Computed values

According to DFT-r2SCAN, Ba5Sr (Cmmm) has a volume dependence of the magnetic moment, ∂ln m/∂ln V of 0.61 and an inverse volume compressibility of 8.8 GPa.
At the DFT-r2SCAN level, Sc4ZrAu5 (Pmmm) shows a volume dependence of the magnetic moment, ∂ln m/∂ln V of 0.44 and an inverse volume compressibility of 120 GPa.
At the DFT-r2SCAN level, FeNiPdPt (I-4m2) shows a volume dependence of the magnetic moment, ∂ln m/∂ln V of 0.47 and an inverse volume compressibility of 207 GPa.
At the DFT-r2SCAN level, Ba4Sr3 (I4/mmm) shows a volume dependence of the magnetic moment, ∂ln m/∂ln V of -0.04 and an inverse volume compressibility of 10.1 GPa.
According to DFT-r2SCAN, WFe4Pt (F-43m) has a volume dependence of the magnetic moment, ∂ln m/∂ln V of 1.17 and an inverse volume compressibility of 206 GPa.
At the DFT-r2SCAN level, NiPd9Cu2 (P4/mmm) shows a volume dependence of the magnetic moment, ∂ln m/∂ln V of 2.64 and an inverse volume compressibility of 179 GPa.
At the DFT-r2SCAN level, Y2RuGeSi (C2/m) shows a volume dependence of the magnetic moment, ∂ln m/∂ln V of -1.32 and an inverse volume compressibility of 104 GPa.
According to DFT-r2SCAN, Sc4AuIn3 (P4/mmm) has a volume dependence of the magnetic moment, ∂ln m/∂ln V of 0.50 and an inverse volume compressibility of 77.9 GPa.